Simulation summary

Compound & Symmetry & System & Theory & Result & lab value \\
\hline
half-Heusler HfCoSb & F$\bar{4}$3m & - & PBE+U & elastic constant C$_{33}$ 272 GPa; elastic constant C$_{44}$ 73.5 GPa; elastic constant C$_{66}$ 73.5 GPa & - \\
monoclinic Al1 Cd4 In1 Mg12 Se18 Tl2 & Pm & - & SCAN & average volume per atom 27.0 Å^3/atom & - \\
rhombohedral In1 O3 Sc1 & R$\bar{3}$ & - & G0W0@r²SCAN (with r²SCAN's spin-orbit coupling added) & smallest direct bandgap in single-shot GW (G₀W₀) with spin–orbit effects 5.52 eV; computed minimum direct gap minus fundamental gap from G0W0 with spin-orbit coupling 0.20 eV & - \\
orthorhombic Co2 Ni1 & Pnma & - & r²SCAN + SOC & magnetic hardness parameter 0.36; theoretical limit of the magnetic energy product (BH)_max 391 kJ/m³; spin magnetization 1.59 T & - \\
Co9Si4B2 & I-42m & (110) surface, ending in 2 Co over Si & DFT (r2SCAN) & work function Φ 4.70 eV & - \\
GeTe & Pnma & at 300 K & r²SCAN+rVV10 & lattice thermal conductivity κ$_L$ 3.2 W m-1 K-1; κ$_L$ (isotopically pure) 3.4 W m-1 K-1; phonon thermal conductivity for a grain size of 100 nm 2.5 W m-1 K-1; phonon thermal diffusivity D$_{ph}$ 2.3 mm²/s; isochoric volumetric heat capacity 1.42 MJ/(m³ K); heat-capacity-weighted relative anharmonic linewidth (% of phonon frequency) 1.1 & GeTe (rhombohedral, R3m): thermal conductivity 8 W/(m K) (300 K, total, p-type with high carrier concentration) \\
NiAs(10$\bar{1}$0)/NbSe$_3$(10$\bar{1}$) interface & - & - & r²SCAN+rVV10 & interface separation energy 0.425 J m⁻²; d$_{min}$ (film–substrate) 2.46 angstrom; contact potential across the interface 0.390 eV & - \\
monoclinic Ba1 Te2 & C2/m & - & r²SCAN+rVV10 & single-crystal elastic constant C44 9.0 GPa; single-crystal elastic constant C55 19.6 GPa; single-crystal elastic constant C66 16.3 GPa; single-crystal elastic constant C15 7.1 GPa; single-crystal elastic constant C25 5.9 GPa; single-crystal elastic constant C35 -21.9 GPa & - \\
orthorhombic Au1 In1 Ti4 & Cmmm & - & DFT (r2SCAN) & single-crystal elastic constant C11 150 GPa; single-crystal elastic constant C12 90.8 GPa; single-crystal elastic constant C13 131 GPa; single-crystal elastic constant C22 186 GPa; single-crystal elastic constant C23 93.0 GPa; single-crystal elastic constant C33 149 GPa & - \\
orthorhombic Cu1 O6 Ta2 & Immm & - & DFT (r2SCAN) & average volume per atom 11.8 Å^3/atom & - \\
monoclinic Ag2 Mg1 P2 S6 & C2/c & - & DFT (r2SCAN) & electric field gradient (EFG) V$_{zz}$ at silver nuclei 14.0 ×10²¹ V/m²; EFG asymmetry parameter η at the Ag site 0.02; electric field gradient (EFG) V$_{zz}$ at magnesium nuclei -0.52 ×10²¹ V/m²; EFG asymmetry parameter η at the Mg site 0.75; Mg NQCC (absolute value) 2.50 MHz; position of the highest-frequency peak in the magnesium NQR spectrum 0.689 MHz & - \\
trigonal Fe1 O6 Pu1 Sr1 & P$\bar{3}$1c & - & r²SCAN+U & electric field gradient (EFG) V$_{zz}$ at oxygen nuclei 4.56 ×10²¹ V/m²; EFG asymmetry parameter η at the O site 0.76; O NQCC (absolute value) 2.83 MHz; position of the highest-frequency peak in the oxygen NQR spectrum 0.777 MHz & - \\